DFT results

At the HSE level, orthorhombic SnInCu2 (Pmc21) shows a unit-cell volume (8 atoms) of 145.3 Å³ and a volume per atom of 18.16 Å³.

At the r²SCAN level, tetragonal SnTl2ZnSb4 (I-42m) shows a unit-cell volume of 550.2 Å³ and a number of atoms in the cell of 16.

At the GGA-PBE level, tetragonal Ni12P5 (I4/m) shows a unit-cell volume of 378.1 Å³ and a number of formula units Z of 2.

At the r²SCAN+rVV10 level, triclinic Al2FeZnTe6 (P1) shows a unit-cell volume of 2276 Å³, a number of atoms in the cell of 80 and a volume per atom of 28.45 Å³.

According to r²SCAN+U, Ni3MnSc4O12 (P-1) has a unit-cell volume (20 atoms) of 194.8 Å³ and a volume per atom of 9.740 Å³.

At the HSE06+D3 level, orthorhombic NaGe3P3 (Pmc21) shows a unit-cell volume of 295.7 Å³ and a number of atoms in the cell of 14.

According to GGA-PBEsol, tetragonal TlO (I4/mmm) has a unit-cell volume of 161.3 Å³ and a number of formula units Z of 4.

At the r²SCAN+D3(BJ) level, monoclinic NbW3S4Te4 (Pm) shows a unit-cell volume of 270.4 Å³ and a number of formula units Z of 1.

At the vdW-DF-C09 level, orthorhombic CuIrLaCa (Amm2) shows a unit-cell volume (Z = 2) of 177.8 Å³.

At the r²SCAN level, tetragonal MoW5Ta3As (P4/nmm) shows a unit-cell volume of 328.6 Å³ and a number of formula units Z of 2.

At the r²SCAN0 level, orthorhombic Sr(N3)2 (strontium azide) (Fddd) shows a unit-cell volume of 827.1 Å³ and a number of formula units Z of 8.

According to rVV10, trigonal Y2H2ClI3 (P3m1) has a unit-cell volume (8 atoms) of 200.2 Å³.

At the r²SCAN+rVV10 level, Cs2PbClBr5 (I4mm) shows a unit-cell volume (18 atoms) of 627.8 Å³ and a volume per atom of 34.88 Å³.

According to rVV10, C12H32N2S9 (C2) has a unit-cell volume of 1266 Å³ and a number of formula units Z of 2.

At the PET-OMAD-S (machine-learned potential) level, InAlSb2 (P3m1) shows a unit-cell volume (4 atoms) of 126.8 Å³.

At the MACE-MPA-0 (machine-learned potential) level, Ta2PtAl3 (R-3m) shows a unit-cell volume (hexagonal axes) of 278.4 Å³ and a number of atoms in the cell of 18.

According to GGA-PBEsol, cubic Rh3GdC (Pm-3m) has a unit-cell volume (5 atoms) of 70.70 Å³.

At the SG4 level, triclinic AgGeSiAs3 (P1) shows a unit-cell volume (Z = 1) of 136.3 Å³ and a volume per atom of 22.72 Å³.

According to r²SCAN, BaMn2P2 (I4/mmm) has a unit-cell volume (Z = 2) of 213.0 Å³ and a volume per atom of 21.30 Å³.

At the AM05 level, cubic Pt7Li (Fm-3m) shows a unit-cell volume (32 atoms) of 462.0 Å³ and a volume per atom of 14.44 Å³.

At the r²SCAN level, monoclinic Pd3Si4 (C2/m) shows a unit-cell volume of 220.7 Å³ and a number of formula units Z of 2.

At the r²SCAN+rVV10 level, rhombohedral NaRbO (R-3m) shows a unit-cell volume (hexagonal axes, Z = 6) of 374.6 Å³ and a volume per atom of 20.81 Å³.

According to r²SCAN+rVV10, Nb2VMn3 (P4/mmm) has a unit-cell volume of 79.62 Å³, a number of formula units Z of 1 and a volume per atom of 13.27 Å³.

According to GGA-PBEsol, monoclinic Sn6AuNi3 (C2/m) has a unit-cell volume of 391.4 Å³ and a number of atoms in the cell of 20.